DFT results

crystal  space group  method  theoretical lowest direct bandgap [eV]  theoretical band gap with SOC [eV]
Al4SnS7  Pmn21  DFT-r2SCAN  3.39  3.24
LuO$_6$PaSr$_2$  P2$_1$/c, monoclinic  DFT-r2SCAN  3.70  3.34
Br$_2$I  P$\bar{1}$, triclinic  r²SCAN+rVV10  1.82  1.54
TlMnBr6  C2/m  DFT-HSE06  1.26  1.06